Computed values

Crystal & Space group & Functional & Compression modulus [GPa] \\
\hline
Ni2Tm2Zr & C2/m & r²SCAN & 74 \\
Co2GaAl & P4/mmm & r²SCAN & 184 \\